Computed values

Calculations on the CaYIr2Ga(100) surface (Imm2) (10.1 Å thin film) with HSEsol (remark: doubtful: it includes the strain energy of another functional's geometry) yield a surface energy of 1.5 J/m2. Calculations on the La6Co2N(010) surface (C2/m) (7.7 Å thin film) with WC (remark: doubtful: it includes the strain energy of another functional's geometry) yield a surface energy of 0.9 J/m2. Calculations on the ZnGe(NH3)2S3(11-20) surface (R3) with DFT (r2SCAN) (remark: perhaps lowered by a distortion) yield a surface energy of 0.2 J/m2. With DFT (r2SCAN), we obtain for the CsAu2F7(001) surface (C2/c) (6.3 Å thin film) a surface energy of 0.1 J/m2. Calculations on the (100) surface of zinc-blende HgSe (F-43m) with r²SCAN+rVV10 yield a surface energy of 0.2 J/m2. With DFT (r2SCAN), we obtain for the K2HfTe3(110) surface (C2/m) a surface energy of 0.3 J/m2. Calculations on the NaNi4O8(20-3) surface (C2/m) with DFT (r2SCAN) yield a surface energy of 0.9 J/m2. Calculations on the Pd3Se2(100) surface (Cmcm) (5.4 Å thin film) with r²SCAN+SOC (remark: doubtful: it includes the strain energy of another functional's geometry) yield a surface energy of 0.6 J/m2. Calculations on the Co3Ni4CuSi16(11-20) surface (R-3m) (treated as non-magnetic) with DFT (r2SCAN) yield a surface energy of 1.5 J/m2. With r²SCAN+rVV10, we obtain for the Sc4TaRu5(110) surface (P4/mmm) a surface energy of 2.5 J/m2. With r²SCAN+D3(BJ)-ATM, we obtain for the Y6In2N(111) surface (Fm-3m) (22.1 Å thin film) a surface energy of 1.2 J/m2. Calculations on the 2H-barium nickelate(11-20) surface (5.6 Å thin film) with vdW-DF2 (remark: doubtful: it includes the strain energy of another functional's geometry) yield a surface energy of 1.1 J/m2. Calculations on the KNaAl2Te4(110) surface (P4/mcc) with r²SCAN+rVV10 (remark: may be polar) yield a surface energy of 0.8 J/m2. Calculations on the (100) facet of Bi2O2(SO3) (P1) with r²SCAN+rVV10 yield a surface energy of 0.6 J/m2. With HSE12, we obtain for the (110) surface of Co4NiIn5 (P4/mmm) (8.7 Å film) (remark: doubtful: it includes the strain energy of another functional's geometry) a surface energy of 0.3 J/m2. Calculations on the (001) surface of Sr3Au2Sn2 (C2/m) (22.7 Å film) with optPBE-vdW (remark: doubtful: it includes the strain energy of another functional's geometry) yield a surface energy of 0.7 J/m2. Calculations on the Ca2MgRh2(100) surface (P4/mbm) (6.9 Å thin film) with DFT (LDA) (remark: doubtful: it includes the strain energy of another functional's geometry) yield a surface energy of 1.3 J/m2. With r²SCAN+D4, we obtain for the (01-11) surface of ZrH2As2O6 (P-3m1) (remark: perhaps lowered by a distortion) a surface energy of 0.3 J/m2. Calculations on the (11-20) surface of Zn2ScAlO5 (P63/mmc) with DFT (r2SCAN) yield a surface energy of 1.4 J/m2. With r²SCAN+rVV10, we obtain for the Cd2SbAs(001) surface (Pca21) a surface energy of 0.6 J/m2. With DFT (r2SCAN), we obtain for the Hf2Be2In(201) surface (P4/mbm) a surface energy of 2.0 J/m2. With r²SCAN+U+rVV10, we obtain for the Mn3WO6(12-32) surface (R-3) (remark: perhaps lowered by a distortion) a surface energy of 1.1 J/m2. With hybrid DFT (HSE06), we obtain for the (11-20) surface of RhAl3 (P63/mmc) (4.3 Å film) (remark: doubtful: it includes the strain energy of another functional's geometry) a surface energy of 1.5 J/m2. With DFT (r2SCAN), we obtain for the (110) surface of In8IrO8 (Fm-3m) (ending in 2 In over 2 O) a surface energy of 0.8 J/m2. Calculations on the Hf2Ni(321) surface (I4/mcm) (treated as non-magnetic) with DFT (r2SCAN) yield a surface energy of 2.2 J/m2. Calculations on the La5Pb3(10-10) surface (P63/mcm) (Pb-terminated, with La beneath) with DFT (r2SCAN) yield a surface energy of 0.8 J/m2. With DFT (r2SCAN), we obtain for the (10-10) surface of CaGaGe (P63/mmc) (ending in half a plane of Ca over GaGe) a surface energy of 1.0 J/m2. With DFT (r2SCAN), we obtain for the SrMg4In8(100) surface (I4/mmm) a surface energy of 0.5 J/m2. Calculations on the Hg3BeS4(110) surface (I-42m) with DFT (r2SCAN) yield a surface energy of 0.3 J/m2. Calculations on the MnFe6Ni(11-20) surface (P-6m2) with DFT (r2SCAN) yield a surface energy of 2.1 J/m2. Calculations on the BeGeN2(210) surface (Pna21) with r²SCAN+rVV10 yield a surface energy of 2.5 J/m2. Calculations on the (11-20) surface of ErHgSn (P63/mmc) with DFT (r2SCAN) yield a surface energy of 0.9 J/m2.